## O6 Sr2 V1 W1 (C2/m)
r²SCAN+U results
unit cell volume: 246.4 Å³
number of formula units Z: 2

## Cl1 Cs1 H1 Rb1 (R3m)
HSE06 results
unit cell volume (hexagonal axes, 12 atoms): 424.8 Å³

## Ag2 Au9 Cu1 In3 (P3m1)
PBE results
volume of the unit cell (15 atoms): 313.6 Å³
volume per atom: 20.90 Å³

## Hf1 O7 Si2 V1 (C2)
r2SCAN results
unit cell volume (22 atoms): 255.6 Å³
volume per atom: 11.62 Å³

## Cu1 Ru4 V4 Zn3 (I4mm)
PBEsol results
unit-cell volume (24 atoms): 313.6 Å³

## Co4 Sc3 Zr1 (P4/mmm)
r2SCAN results
unit cell volume (8 atoms): 125.8 Å³
volume per atom: 15.73 Å³

## Ba4GeP (P4/mmm)
r2SCAN results
unit cell volume: 242.1 Å³
number of formula units Z: 1
volume per atom: 40.35 Å³

## Tb2AlC2H (R-3m)
r2SCAN results
unit cell volume (hexagonal axes, Z = 6): 506.9 Å³
volume per atom: 14.08 Å³